We ran r2SCAN on Sc3NiPd2Al3 [P-62m] and found that its unscreened Drude ħω_p is 4.49 eV, its lowest bare plasma energy over all polarisations is 3.73 eV, its first (lowest) plasmon energy is 13.52 eV, its plasmonic quality factor −ε1/ε2 at 633 nm is 0.06, its opaque-surface solar absorptance α_sol is 41 % and its visible light transmittance of a 10 nm film is 24 %. When LiNbPt6 [P4/mmm] is calculated with r2SCAN, the unscreened Drude ħω_p is 4.43 eV, the lowest bare plasma energy over all polarisations is 3.87 eV, the opaque-surface solar absorptance α_sol is 37 %, the visible light transmittance of a 10 nm film is 11 %, the width of the hyperbolic region is 0.00 eV and the average interband ε₂ between 800 and 2500 nm is 40. When MgPd14Al [P4/mmm] is calculated with r2SCAN, the unscreened Drude ħω_p is 4.81 eV, the lowest bare plasma energy over all polarisations is 4.31 eV, the plasmonic quality factor −ε1/ε2 at 633 nm is 0.69, the opaque-surface solar absorptance α_sol is 29 %, the visible light transmittance of a 10 nm film is 24 % and the width of the hyperbolic region is 0.00 eV. When Sr4RhZn3 [Pmm2] is calculated with r2SCAN, the unscreened Drude ħω_p is 3.18 eV, the lowest bare plasma energy over all polarisations is 1.86 eV, the first (lowest) plasmon energy is 6.97 eV, the plasmonic quality factor −ε1/ε2 at 633 nm is 0.50, the opaque-surface solar absorptance α_sol is 38 % and the visible light transmittance of a 10 nm film is 40 %. We ran r2SCAN on ErRhSi [Pnma] and found that its unscreened Drude ħω_p is 3.04 eV, its lowest bare plasma energy over all polarisations is 2.54 eV, its first (lowest) plasmon energy is 16.96 eV, its opaque-surface solar absorptance α_sol is 50 %, its visible light transmittance of a 10 nm film is 29 % and its width of the hyperbolic region is 0.00 eV. We ran r2SCAN on MgPdCuZn [F-43m] and found that its unscreened Drude ħω_p is 8.65 eV, its first (lowest) plasmon energy is 12.75 eV, its plasmonic quality factor −ε1/ε2 at 633 nm is 7.8, its opaque-surface solar absorptance α_sol is 17 %, its visible light transmittance of a 10 nm film is 64 % and its average interband ε₂ between 800 and 2500 nm is 6.0. When CoPt2Te6 [P-31m] is calculated with r2SCAN+rVV10, the unscreened Drude ħω_p is 3.76 eV, the lowest bare plasma energy over all polarisations is 3.05 eV, the first (lowest) plasmon energy is 18.90 eV, the plasmonic quality factor −ε1/ε2 at 633 nm is 0.02, the opaque-surface solar absorptance α_sol is 42 % and the visible light transmittance of a 10 nm film is 19 %. When Y4SiTe3 [Cmmm] is calculated with r2SCAN+rVV10, the unscreened Drude ħω_p is 3.48 eV, the lowest bare plasma energy over all polarisations is 3.33 eV, the first (lowest) plasmon energy is 15.74 eV, the opaque-surface solar absorptance α_sol is 62 %, the visible light transmittance of a 10 nm film is 48 % and the width of the hyperbolic region is 0.00 eV. We ran r2SCAN on Os3AlSi2 [P4/mmm] and found that its unscreened Drude ħω_p is 6.61 eV, its lowest bare plasma energy over all polarisations is 6.36 eV, its first (lowest) plasmon energy is 1.79 eV, its width of the transparent region above the plasmon frequency is 0.00 eV, its opaque-surface solar absorptance α_sol is 43 % and its visible light transmittance of a 10 nm film is 60 %. When CuAg2Au [I4/mmm] is calculated with r2SCAN, the unscreened Drude ħω_p is 7.96 eV, the lowest bare plasma energy over all polarisations is 7.71 eV, the plasmonic quality factor −ε1/ε2 at 633 nm is 4.6, the opaque-surface solar absorptance α_sol is 17 %, the visible light transmittance of a 10 nm film is 54 % and the width of the hyperbolic region is 0.00 eV. We ran r2SCAN on La2Pd6Si [R-3m] and found that its unscreened Drude ħω_p is 3.84 eV, its lowest bare plasma energy over all polarisations is 3.27 eV, its first (lowest) plasmon energy is 10.65 eV, its opaque-surface solar absorptance α_sol is 47 %, its visible light transmittance of a 10 nm film is 27 % and its width of the hyperbolic region is 0.00 eV. We ran r2SCAN on VB (vanadium monoboride) [Pnma] and found that its unscreened Drude ħω_p is 3.59 eV, its lowest bare plasma energy over all polarisations is 3.22 eV, its first (lowest) plasmon energy is 11.18 eV, its opaque-surface solar absorptance α_sol is 43 %, its visible light transmittance of a 10 nm film is 21 % and its width of the hyperbolic region is 0.00 eV.